Computed values

## hexagonal B₄Re [P6₃/mmc]
r2SCAN+D3 results
volume of the unit cell (10 atoms): 79.30 Å³
volume per atom: 7.930 Å³

## orthorhombic NiPdRaSi₂ [Pbcm]
r2SCAN+rVV10 results
unit cell volume (Z = 4): 434.6 Å³

## wurtzite CdSe [P6₃mc]
DFT-PBE results
volume of the conventional unit cell: 118.8 Å³
number of atoms in the cell: 4

## trigonal SSeZr [P3m1]
r2SCAN+D3(BJ) results
unit cell volume (3 atoms): 72.36 Å³

## B2PAs [Pm]
CHGNet 0.3.0 (machine-learned potential) results
volume of the unit cell: 153.6 Å³
number of formula units Z: 3

## NaBa2IrO6 [Fm-3m]
DFT-r2SCAN results
volume of the unit cell (Z = 4): 567.2 Å³

## Cd7HgSe8 [P3m1]
PET-OMat-S (machine-learned potential) results
volume of the unit cell: 480.3 Å³
number of formula units Z: 1
volume per atom: 30.02 Å³

## trigonal AlB₃N₂P₂ [P3m1]
DFT-PBEsol results
volume of the unit cell (Z = 1): 80.76 Å³